DFT-PBE predicts that MnWAl2 (P4/mmm) (remark: another spin order may be lower) has a magnetic moment of 2.46 μB per formula unit.

r2SCAN+rVV10 predicts that Co3Ir (Pm-3m) has a magnetic moment of 6.64 μB per formula unit.

DFT (r2SCAN) predicts that Cs3SI (P4/nmm) has a magnetic moment of 0.00 μB per formula unit.

DFT (r2SCAN) predicts that rhombohedral Ir3PaPtSb3Sc3Te (R3m, rhombohedral) has a magnetic moment of 0.00 μB per formula unit.

r2SCAN+rVV10 gives rhombohedral BiSe3Sn (R3m, rhombohedral) a magnetic moment of 0.00 μB per formula unit.

DFT (r2SCAN) predicts that Cs2LiAsO4 (Cmc21) has a magnetic moment of 0.00 μB per formula unit.

hybrid DFT (HSE06) predicts that trigonal As2HfZn (P3m1, trigonal) has a magnetic moment of 0.00 μB per formula unit.

DFT (r2SCAN) gives LiNiO2 (Fd-3m) (remark: another spin order may be lower) a magnetic moment of 1.0 μB per formula unit.